DFT results

At the r2SCAN+rVV10 level, a neutral Mn vacancy in MnVSe3 [Pm] (30-atom cell, from the pure elements) (remark: doubtful: the cells may be in different spin or electronic states, so their differences needn't come from the stated change) shows a defect formation enthalpy ΔHf of 2.04 eV.